First-principles data

According to r²SCAN, RbTi2N3 [P-3m1] has a magnetic moment of 0.00 μB per formula unit.
At the GGA-PBEsol level, Mo2Au2CO2 [R-3m] shows a magnetic moment of 0.00 μB per formula unit.
According to r²SCAN, Ni3InSn2 [P6/mmm] has a magnetic moment of 0.00 μB per formula unit.
At the GGA-PBEsol level, Ti4Ir2Co4NiPtAl4 [No. 121] (remark: another spin order may be lower) shows a magnetic moment of 2.81 μB per formula unit.
At the r²SCAN+rVV10 level, Li2EuGeS4 [No. 121] (remark: the magnetic order is undecided) shows a magnetic moment of 0.00 μB per formula unit.
At the r²SCAN level, HfSb [No. 198] shows a magnetic moment of 0.00 μB per formula unit.
At the HSE level, NaBi2TaO6 [R3] shows a magnetic moment of 0.00 μB per formula unit.
According to r²SCAN+U, ZnFeCrO4 [No. 74] has a magnetic moment of 2.00 μB per formula unit.
According to revPBE, CoAgNi [No. 156] (remark: doubtful) has a magnetic moment of 0.00 μB per formula unit.
According to GGA-PBEsol, MnCN2 [No. 194] (remark: not the ground state) has a magnetic moment of 4.9 μB per formula unit.
According to r²SCAN+D4, (NO)(BrF6) [No. 146] has a magnetic moment of 0.00 μB per formula unit.
According to LAK, FeCo2Si [No. 225] has a magnetic moment of 6.00 μB per formula unit.
According to r²SCAN, PtCo2Ni2Al5 [No. 160] (remark: doubtful; another spin order may be lower) has a magnetic moment of 3.00 μB per formula unit.
At the r²SCAN level, Nb2Fe3Co9P7 [No. 174] shows a magnetic moment of 10.36 μB per formula unit.
According to GGA-PBEsol, CoAuNi [No. 107] (remark: another spin order may be lower) has a magnetic moment of 2.40 μB per formula unit.
According to r²SCAN, Sc2Co3Au4 [No. 69] (remark: another spin order may be lower) has a magnetic moment of 3.92 μB per formula unit.